Computed values

When VCoP (P2₁/m, #11) is calculated with r²SCAN, the formation energy relative to the convex hull is 18 meV per atom, the E_coh is 5.08 eV atom⁻¹, the DOS at the Fermi level is 0.12 per eV per atom, the bare electronic specific heat coefficient γ is 0.87 mJ/(mol K²) and the density is 6.86 g cm⁻³. When ScNb₂B₄ (Immm, #71) is calculated with r²SCAN, the formation energy relative to the convex hull is 11 meV per atom, the E_coh is 6.82 eV atom⁻¹, the DOS at the Fermi level is 0.23 per eV per atom, the bare electronic specific heat coefficient γ is 3.78 mJ/(mol K²) and the density is 6.05 g cm⁻³. When Zr₇Bi₂ (P6̄2m, #189) is calculated with r²SCAN, the formation energy relative to the convex hull is 67 meV per atom, the E_coh is 5.15 eV atom⁻¹, the DOS at the Fermi level is 0.70 per eV per atom, the bare electronic specific heat coefficient γ is 14.76 mJ/(mol K²), the density is 8.20 g cm⁻³ and the formation enthalpy with spin-orbit coupling is -0.199 eV atom⁻¹. We ran r2SCAN+rVV10 on K₇AuH₅ (Cmcm, #63) and found that its formation energy relative to the convex hull is 56 meV per atom, its E_coh is 1.91 eV atom⁻¹, its DOS at the Fermi level is 0.29 per eV per atom, its bare electronic specific heat coefficient γ is 8.8 mJ/(mol K²), its density is 2.34 g cm⁻³ and its formation enthalpy with spin-orbit coupling is -0.221 eV atom⁻¹. We ran r²SCAN on Ti₂TaIr₃ (Pmma, #51) and found that its formation energy relative to the convex hull is 56 meV per atom, its E_coh is 7.26 eV atom⁻¹, its DOS at the Fermi level is 0.84 per eV per atom, its bare electronic specific heat coefficient γ is 11.82 mJ/(mol K²), its density is 15.46 g cm⁻³ and its formation enthalpy with spin-orbit coupling is -0.811 eV atom⁻¹. When Sc₂Mn₃Ni (C2/m, #12) is calculated with r²SCAN, the formation energy relative to the convex hull is 20 meV per atom, the E_coh is 3.96 eV atom⁻¹, the DOS at the Fermi level is 0.89 per eV per atom, the bare electronic specific heat coefficient γ is 12.60 mJ/(mol K²) and the density is 5.43 g cm⁻³. We ran r²SCAN on Ba2Zn2Si3 (Cmcm) and found that its formation energy relative to the convex hull is 129 meV per atom, its E_coh is 3.32 eV atom⁻¹, its DOS at the Fermi level is 0.40 per eV per atom, its bare electronic specific heat coefficient γ is 6.51 mJ/(mol K²) and its density is 4.93 g cm⁻³. We ran PBEsol+DMFT on V₅FeRu₂ (Cmmm, #65) and found that its γ is 21.488 mJ/(mol K²). We ran r²SCAN on Y₂MgCu₂ (Immm, #71) and found that its formation energy relative to the convex hull is 35 meV per atom, its E_coh is 3.74 eV atom⁻¹, its DOS at the Fermi level is 0.64 per eV per atom, its bare electronic specific heat coefficient γ is 7.55 mJ/(mol K²) and its density is 5.11 g cm⁻³. When VSnS₂Se₂ (P3̄m1, #164) (in the unit cell of NbSnS₂Se₂) is calculated with PBEsol+DMFT, the γ is 29.100 mJ/(mol K²). We ran r²SCAN on NdAu₃Al₇ (R3̄c, #167) (remark: 4f levels left out) and found that its formation energy relative to the convex hull is 14 meV per atom, its DOS at the Fermi level is 0.18 per eV per atom, its bare electronic specific heat coefficient γ is 4.6 mJ/(mol K²), its density is 7.66 g cm⁻³ and its formation enthalpy with spin-orbit coupling is -0.570 eV atom⁻¹. When LaPtGe₃ (I4mm, #107) is calculated with r²SCAN, the formation energy relative to the convex hull is 11 meV per atom, the E_coh is 5.05 eV atom⁻¹, the DOS at the Fermi level is 0.25 per eV per atom, the bare electronic specific heat coefficient γ is 2.95 mJ/(mol K²), the density is 9.03 g cm⁻³ and the formation enthalpy with spin-orbit coupling is -0.791 eV atom⁻¹. We ran r²SCAN on LaMnRuSi₂ (I4̄m2, #119) and found that its formation energy relative to the convex hull is 14 meV per atom, its E_coh is 5.33 eV atom⁻¹, its DOS at the Fermi level is 0.29 per eV per atom, its bare electronic specific heat coefficient γ is 3.45 mJ/(mol K²) and its density is 6.57 g cm⁻³. When PtIn6Si2O9 (Fm-3m) is calculated with r²SCAN, the constant-volume heat capacity at 50 K is 77 J/(mol K), the constant-volume heat capacity at 100 K is 178 J/(mol K), the constant-volume heat capacity at 200 K is 293 J/(mol K), the constant-volume heat capacity at 298 K is 351 J/(mol K), the constant-volume heat capacity at 600 K is 416 J/(mol K) and the constant-volume heat capacity at 1000 K is 436 J/(mol K). We ran r²SCAN on TbPtSi (Pnma, #62) (remark: 4f levels left out) and found that its formation energy relative to the convex hull is 11 meV per atom, its DOS at the Fermi level is 0.42 per eV per atom, its bare electronic specific heat coefficient γ is 2.97 mJ/(mol K²), its density is 11.31 g cm⁻³ and its formation enthalpy with spin-orbit coupling is -1.268 eV atom⁻¹. We ran r²SCAN on Pt2Cu3Au2 (C2/m) and found that its formation energy relative to the convex hull is 68 meV per atom, its E_coh is 4.33 eV atom⁻¹, its DOS at the Fermi level is 0.36 per eV per atom, its bare electronic specific heat coefficient γ is 6.02 mJ/(mol K²), its density is 16.01 g cm⁻³ and its formation enthalpy with spin-orbit coupling is -0.061 eV atom⁻¹. We ran PBEsol+DMFT on Ti2SSeTe2 (P3m1) and found that its γ is 7.110 mJ/(mol K²). We ran r²SCAN on SrPd₆Al₄ (P6̄m2, #187) and found that its formation energy relative to the convex hull is 31 meV per atom, its E_coh is 4.54 eV atom⁻¹, its DOS at the Fermi level is 0.37 per eV per atom, its bare electronic specific heat coefficient γ is 9.7 mJ/(mol K²) and its density is 7.59 g cm⁻³. When Pd₈Al₂₁ (Pd → Co substitution at 5 of 16 Pd sites) is calculated with r²SCAN, the (V_compound − V_elements)/V_elements is -2.80 %, the enthalpy of formation is -0.515 eV/atom and the energy above the convex hull of competing phases is 0.0061 eV/atom. We ran r2SCAN+rVV10 on CaAgBi (P6̄2m, #189) and found that its formation energy relative to the convex hull is 0.0 meV per atom, its E_coh is 3.29 eV atom⁻¹, its DOS at the Fermi level is 0.005 per eV per atom, its bare electronic specific heat coefficient γ is 0.036 mJ/(mol K²), its density is 7.63 g cm⁻³ and its formation enthalpy with spin-orbit coupling is -0.627 eV atom⁻¹. We ran PBEsol+DMFT on VFeP (P6₃/mmc, #194) and found that its γ is 10.944 mJ/(mol K²). We ran PBEsol+DMFT on WNiGa (P-62m) and found that its γ is 8.319 mJ/(mol K²). When La2IrPd3Sn4 (P-4m2) is calculated with r²SCAN, the formation energy relative to the convex hull is 29 meV per atom, the E_coh is 4.83 eV atom⁻¹, the DOS at the Fermi level is 0.54 per eV per atom, the bare electronic specific heat coefficient γ is 12.6 mJ/(mol K²), the density is 9.32 g cm⁻³ and the formation enthalpy with spin-orbit coupling is -0.794 eV atom⁻¹. We ran r²SCAN on ZrZn₂Al (P4/mmm, #123) and found that its formation energy relative to the convex hull is 0.0 meV per atom, its E_coh is 3.49 eV atom⁻¹, its DOS at the Fermi level is 0.30 per eV per atom, its bare electronic specific heat coefficient γ is 2.84 mJ/(mol K²) and its density is 6.26 g cm⁻³.